Computed values

Task: estimate the r2SCAN shifted to the HSE06 gap result for monoclinic K2 Mn1 O6 Tl2 (C2/m).
Answer: long-wavelength index of refraction 2.16, clamped-ion dielectric permittivity ε(∞) 4.67, n at 589 nm 2.29, Δn(λ → ∞) 0.309, birefringence Δn at 589 nm 0.396 and energy at which direct absorption first reaches 1 per micrometre 2.99 eV